Computed values

## Mo2C (P-31m)
r2SCAN with the coupling to phonons results
electronic specific heat coefficient γ calculated with r2SCAN: 9.14 mJ/(mol K²)
measured: MoC0.5 (α-Mo2C, orthorhombic, Pbcn): Sommerfeld coefficient = 3.41 mJ/(mol K²) (carbon ordered, low-temperature heat capacity)